triclinic PbSc11Ga4O24 (lead scandium gallium oxide) (P1) was studied in HSE06 hybrid DFT, where its cell volume V equals 926.4 Å³, its number of atoms in the cell equals 80 and its volume per atom equals 11.58 Å³.

Within HISS, chalcopyrite AgInTe2 is found to have a cell volume V of 539.8 Å³ and a number of atoms in the cell of 16.

Within DFT (PBEsol), orthorhombic Pb2CdS3 (lead cadmium sulfide) (Amm2) is found to have a volume of the unit cell (24 atoms) of 568.7 Å³ and a volume per atom of 23.70 Å³.

Within SevenNet-0 (machine-learned potential), orthorhombic AlB2P2As (Imm2) is found to have a cell volume V of 178.9 Å³ and a number of formula units Z of 2.

Within DFT (PBEsol), monoclinic AlHfTi2N4 (aluminum hafnium titanium nitride) (P2/m) is found to have a unit-cell volume of 77.61 Å³ and a number of formula units Z of 1.

rhombohedral As2Te2Se (R3m) was studied in PBE+D4, where its volume of the conventional unit cell (hexagonal axes, 15 atoms) equals 379.3 Å³ and its volume per atom equals 25.29 Å³.

Within r2SCAN meta-GGA, B2 AuZn (Pm-3m) is found to have a volume of the conventional unit cell (2 atoms) of 31.20 Å³.

triclinic AlIn3Ga2As6 (aluminum indium gallium arsenide) (P1) was studied in PET-OMat-S+D3(BJ) (machine-learned potential), where its unit-cell volume (Z = 1) equals 306.9 Å³.

fluorite-type MgF2 was studied in DFT (PBEsol), where its unit-cell volume equals 119.4 Å³, its number of formula units Z equals 4 and its volume per atom equals 9.947 Å³.

rhombohedral Na2PdBr6 (sodium palladium bromide) (R-3) was studied in r2SCAN+rVV10, where its unit cell volume (hexagonal axes, 27 atoms) equals 729.3 Å³.

triclinic TcO(SO4)·H2O (P-1) was studied in r2SCAN meta-GGA, where its cell volume equals 230.6 Å³ and its number of formula units Z equals 2.

Within DFT-LDA, rhombohedral Ga2TeSe (R3m) is found to have a volume of the unit cell (hexagonal axes) of 317.9 Å³ and a number of atoms in the cell of 12.